- V6C2N in P-31m, (10-11) surface: r²SCAN E_vac − EF 3.16 eV
- Mo(110) on top of Nb2O5(111) (B-type pentoxide structure): r2SCAN+rVV10 with HSE06 band edges electron injection barrier 0.48 eV
- orthorhombic BaIn2Te2Se2 in Cccm, orthorhombic: r2SCAN+rVV10 F_vib(50 K) 19 meV atom⁻¹, F_vib(100 K) 11 meV atom⁻¹, F_vib(200 K) -19 meV atom⁻¹, F_vib(298 K) -60 meV atom⁻¹, F_vib(600 K) -232 meV atom⁻¹, F_vib(1000 K) -519 meV atom⁻¹
- monoclinic W3S4Te2 in Cm, monoclinic, two-dimensional structure, number of layers: 2: rVV10 cleavage energy 0.56 J m⁻²